Calculated properties

r2SCAN+rVV10 gives Cs3NaAg2Bi2 (space group Pm) a distance to the next valence band of 0.00 eV.

r2SCAN+rVV10 shifted to the HSE06 gap predicts that C₁₀H₄Cl₂N₄S₄ (space group #14) has a refractive index at 589 nm (perpendicular to the bc plane) of 1.76, a refractive index at 589 nm (along c) of 2.57 and a refractive index at 589 nm (along b) of 6.06.

r2SCAN+U shifted to the HSE06 gap gives In₂CrF₈ (space group #12) a computed onset above band gap of 0.79 eV, an onset of direct absorption at 10 per μm of 7.52 eV, a direct absorption at 589 nm of 0.26 per μm and an efficiency of an ideal solar cell 0.5 μm thick by direct absorption of 10.3 %.

r²SCAN gives ZrNiGeSi (space group #31) a lattice constant a of 3.869 Å, a lattice constant b of 5.867 Å, a lattice constant c of 5.294 Å, a density of 6.927 g/cm³ and a mean distance to the nearest neighbour of 2.469 Å.

r²SCAN predicts that MgIrPdGa (space group #216) has a computed band gap with spin-orbit coupling of 0.00 eV.

r²SCAN gives Mg₈Au₂In (space group #12) a plasma frequency of 5.58 eV, a rms Fermi velocity of 8.09 ×10⁵ m/s, a resistivity times mean free path of 13.8 ×10⁻¹⁶ Ω m², a lowest plasma frequency of 4.78 eV, a highest plasma frequency of 6.10 eV and a resistivity times mean free path along best axis of 12.0 ×10⁻¹⁶ Ω m².

r2SCAN+rVV10 gives the point defect P_N in MAX-phase Ti₂AlN (1 in 8) a substitution energy of 3.71 eV.

HSE predicts that the neutral point defect V_S (site 5 of 5) in Cd₂Zn₆S₅Se₃ (space group #156) (48-atom cell) has a computed widest gap near the Fermi level of 1.903 eV and a computed gap between filled and empty levels of 1.903 eV.

GGA-PBEsol predicts that La3Zn2Ga (space group P4/mmm) has a density of states within about 0.4 eV of the Fermi level of 0.894 states/eV per atom.

OFR2 predicts that 1T-niobium disulfide (+2.4% uniaxial strain along [1-100], other dimensions held) has a density of states within about 0.2 eV of the Fermi level of 0.660 states/eV per atom and a mean Fermi velocity of 4.170 10⁵ m/s.

r²SCAN gives HfNiGa₄ (space group #63) a permittivity at 633 nm (ε1) of 4.1 and a permittivity at 633 nm (ε2) of 32.

r2SCAN with HSE06 band edges gives the point defect Cuᵢ in silicon a transition level above valence band (+1/0) of 1.05 eV and a transition level below conduction band (+1/0) of 0.10 eV. Experimentally, Si (Fd-3m) has a defect level below the conduction band of 0.15 eV (for Cu, donor, interstitial Cu).

HSE predicts that aluminum oxyfluoride (space group #62) has a formation energy of -3.33 eV per atom.

r²SCAN gives Ba2PtAgZn (space group P21/m) a nearest neighbours (Pt–Zn) of 2.55 Å, a nearest neighbours (Ag–Zn) of 2.66 Å and a nearest neighbours (Ba–Pt) of 3.20 Å.

r2SCAN+SOC predicts that Mo substituting for V in Ca2VIr3 (space group P63/mmc) (1 in 6) has a density of states within about 0.4 eV of the Fermi level of 0.711 states/eV per atom.

r²SCAN gives KBa2IrO4 (space group I4/mmm) a Curie Weiss temperature of -36 K.